Task: estimate the MACE-MPA-0 (machine-learned potential) result for PbTa2O6 in P-31m, #162.
Answer: volume of the unit cell 134.9 Å³ and number of atoms in the cell 9

Task: estimate the B3LYP result for SrZrRhAl in F-43m, #216.
Answer: volume of the unit cell 325.5 Å³, number of atoms in the cell 16 and volume per atom 20.34 Å³

Task: estimate the PET-OMat-S (machine-learned potential) result for WPtNi2 in I-4m2.
Answer: volume of the unit cell (8 atoms) 105.1 Å³

Q: What does HSE06 hybrid DFT give for BaPt4Mg in F-43m, #216?
A: The volume of the unit cell (Z = 4) is 462.0 Å³ and the volume per atom is 19.25 Å³.

Q: What does MACE-MPA-0 (machine-learned potential) give for YInGe2O7 in C2, #5?
A: The volume of the unit cell (Z = 2) is 305.7 Å³.

Q: What does optB86b-vdW give for UB4 in P4/mbm, #127?
A: The volume of the unit cell is 194.2 Å³ and the number of formula units Z is 4.

Q: What does r2SCAN meta-GGA give for La2PuS3 in P-3m1?
A: The volume of the unit cell is 147.7 Å³, the number of formula units Z is 1 and the volume per atom is 24.61 Å³.

Q: What does rVV10 give for Sn5GeAs6 in Cm, #8?
A: The volume of the unit cell (Z = 2) is 685.8 Å³.

Task: estimate the r2SCAN meta-GGA result for ScHfRu in Amm2.
Answer: volume of the unit cell 225.1 Å³ and number of atoms in the cell 12

Task: estimate the DFT-LDA result for La2CoSi in R3m, #160.
Answer: volume of the unit cell (hexagonal axes, Z = 3) 309.5 Å³ and volume per atom 25.79 Å³

Q: What does vdW-DF-cx give for Sr3Ir in Pnma, #62?
A: The volume of the unit cell (Z = 4) is 538.9 Å³ and the volume per atom is 33.68 Å³.

Task: estimate the BEEF-vdW result for Hf6NiGa2 in P-62m, #189.
Answer: volume of the unit cell (9 atoms) 174.9 Å³

Task: estimate the PET-OMAD-S (machine-learned potential) result for B1 PbSe.
Answer: volume of the unit cell (Z = 4) 227.5 Å³ and volume per atom 28.44 Å³

Task: estimate the r2SCAN meta-GGA result for FePtGa in P63/mmc, #194.
Answer: volume of the unit cell 85.56 Å³ and number of formula units Z 2

Task: estimate the DFT-LDA result for Sr2TiSnO6 in I4/m, #87.
Answer: volume of the unit cell (20 atoms) 244.4 Å³ and volume per atom 12.22 Å³

Task: estimate the BEEF-vdW result for TaPd5 in P2/m, #10.
Answer: volume of the unit cell (6 atoms) 95.11 Å³

Q: What does r2SCAN meta-GGA give for Fe6Si2B in P-62m, #189?
A: The volume of the unit cell (Z = 1) is 96.12 Å³.

Task: estimate the DFT (PBEsol) result for Ba2SrTi3O9 in Cm, #8.
Answer: volume of the unit cell 371.7 Å³, number of formula units Z 2 and volume per atom 12.39 Å³

Task: estimate the r2SCAN meta-GGA result for LiPbYF6 in P-31c.
Answer: volume of the unit cell (18 atoms) 278.5 Å³

Q: What does r2SCAN+rVV10 give for LiGaH4 in I41/a?
A: The volume of the unit cell (Z = 4) is 227.5 Å³.

Q: What does r2SCAN meta-GGA give for MgTe in Fm-3m?
A: The volume of the unit cell (8 atoms) is 210.0 Å³.

Q: What does DFT-LDA give for NaNbO3 in Pnma, #62?
A: The volume of the unit cell (Z = 4) is 226.5 Å³ and the volume per atom is 11.33 Å³.

Task: estimate the EAM (force field) result for hcp Au in P63/mmc, #194.
Answer: volume of the unit cell (2 atoms) 33.66 Å³

Q: What does r2SCAN+rVV10 give for Na2S in P63mc, #186?
A: The volume of the unit cell is 267.8 Å³ and the number of formula units Z is 4.